First-principles data

Formula & Space group & Theory & Result \\
\hline
ZrW3N4 & C2/m & PET-OMat-S (machine-learned potential) & unit cell volume (Z = 2) 173.7 Å³ \\
ScTiN & P-3m1 & r²SCAN & conventional cell volume (Z = 2) 84.72 Å³ \\
rynersonite (calcium metatantalate) & - & r²SCAN & unit cell volume (36 atoms) 446.4 Å³; volume per atom 12.40 Å³ \\
SrCo2P2 & I4/mmm & GGA-PBEsol & unit cell volume 158.8 Å³; number of formula units Z 2; volume per atom 15.88 Å³ \\